DFT results

Q: What does HSE06 give for monoclinic CsAuTe<sub>2</sub>Se(100) surface [C2/c, no. 15] (d<sub>slab</sub> = 9.7 Å)?
A: The mean distance to the closest neighbouring atom is 2.802 Å, the distance between the top and bottom atomic planes of the slab is 8.243 Å and the minimum interatomic distance is 2.575 Å.

Task: estimate the r2SCAN result for orthorhombic URuB<sub>4</sub>(010) surface [Cmmm, no. 65] (d<sub>slab</sub> = 9.3 Å).
Answer: mean distance to the closest neighbouring atom 1.986 Å, distance between the top and bottom atomic planes of the slab 8.167 Å and minimum interatomic distance 1.726 Å

Task: estimate the r2SCAN result for triclinic Pb4Cu4TeSSe4 [No. 2] (ε_biax = +2.4% in the (100) plane, all other strains zero).
Answer: mean distance to the closest neighbouring atom 2.591 Å, minimum first-shell coordination distance d<sub>min</sub> of Te 2.717 Å and largest Te–ligand distance in the first coordination shell 2.717 Å

Task: estimate the r2SCAN result for trigonal TaFeAgO<sub>6</sub> [P312, no. 149] (in the TaRuAgO<sub>6</sub> lattice).
Answer: mean distance to the closest neighbouring atom 1.945 Å and mean distance d<sub>avg</sub> of the 6 nearest atoms from the Fe site 1.881 Å

Task: estimate the HSE06 result for Ca4ZnO5 [I4] (+1.8% shear strain between [001] and [110]).
Answer: mean distance to the closest neighbouring atom 2.241 Å, minimum first-shell coordination distance d<sub>min</sub> of Zn 2.050 Å and largest Zn–ligand distance in the first coordination shell 2.266 Å

Task: estimate the r2SCAN result for the (110) surface of TiRuRhAl [F-43m] (10.6 Å film).
Answer: mean distance to the closest neighbouring atom 2.560 Å, distance between the top and bottom atomic planes of the slab 8.732 Å and minimum interatomic distance 2.485 Å

Task: estimate the PBEsol result for orthorhombic FeCoMn<sub>2</sub> [Pmmm, no. 47] (in the FeCoPt<sub>2</sub> lattice).
Answer: mean distance to the closest neighbouring atom 2.636 Å and mean distance d<sub>avg</sub> of the 12 nearest atoms from the Mn site 2.653 Å

Q: What does PBEsol give for cubic TaMn<sub>2</sub>Si(110) surface [Fm-3m, no. 225] (d<sub>slab</sub> = 6.2 Å)?
A: The mean distance to the closest neighbouring atom is 2.478 Å, the distance between the top and bottom atomic planes of the slab is 4.213 Å and the minimum interatomic distance is 2.449 Å.

Q: What does PBEsol give for trigonal Hg<sub>3</sub>ZnS<sub>2</sub>Te<sub>2</sub> [P3m1, no. 156] (in the Cd<sub>3</sub>ZnS<sub>2</sub>Te<sub>2</sub> lattice)?
A: The mean distance to the closest neighbouring atom is 2.516 Å and the mean distance d<sub>avg</sub> of the 4 nearest atoms from the Hg site is 2.649 Å.

Task: estimate the r2SCAN result for monoclinic SrCuBiS<sub>3</sub>(010) surface [P2<sub>1</sub>/m, no. 11] (d<sub>slab</sub> = 7.9 Å).
Answer: mean distance to the closest neighbouring atom 2.506 Å, distance between the top and bottom atomic planes of the slab 6.435 Å and minimum interatomic distance 2.251 Å

Q: What does r2SCAN give for monoclinic HfTiTa<sub>2</sub>Si<sub>8</sub> [P2, no. 3] (shear strain of +4.5% between the [001] and [010] directions)?
A: The mean distance to the closest neighbouring atom is 2.541 Å, the minimum first-shell coordination distance d<sub>min</sub> of Ta is 2.598 Å and the largest Ta–ligand distance in the first coordination shell is 3.346 Å.

Q: What does r2SCAN give for trigonal LaYCu<sub>2</sub>Ga<sub>2</sub> [P-3m1, no. 164] (in the LaYCu<sub>2</sub>Si<sub>2</sub> lattice)?
A: The mean distance to the closest neighbouring atom is 2.636 Å and the mean distance d<sub>avg</sub> of the 3 nearest atoms from the Ga site is 2.406 Å.

Q: What does PBEsol give for orthorhombic vanadium monosulfide [Pnma, no. 62] (shear strain of +0.75% between the [001] and [100] directions)?
A: The mean distance to the closest neighbouring atom is 2.304 Å, the minimum first-shell coordination distance d<sub>min</sub> of S is 2.297 Å and the largest S–ligand distance in the first coordination shell is 2.478 Å.

Q: What does HSE06 give for orthorhombic ordered SrSe<sub>0.25</sub>Te<sub>0.75</sub> [Cmmm, no. 65] (in the Ba<sub>4</sub>SeTe<sub>3</sub> lattice)?
A: The mean distance to the closest neighbouring atom is 3.440 Å and the mean distance d<sub>avg</sub> of the 6 nearest atoms from the Sr site is 3.473 Å.

Q: What does r2SCAN give for monoclinic Hf<sub>2</sub>RuSi<sub>2</sub>(010) surface [C2/m, no. 12] (d<sub>slab</sub> = 4.0 Å)?
A: The mean distance to the closest neighbouring atom is 2.520 Å, the distance between the top and bottom atomic planes of the slab is 2.633 Å and the minimum interatomic distance is 2.406 Å.

Q: What does r2SCAN give for monoclinic Ca<sub>3</sub>PdZn<sub>8</sub>(100) surface [C2/m, no. 12] (d<sub>slab</sub> = 13.1 Å)?
A: The mean distance to the closest neighbouring atom is 2.716 Å, the distance between the top and bottom atomic planes of the slab is 11.80 Å and the minimum interatomic distance is 2.489 Å.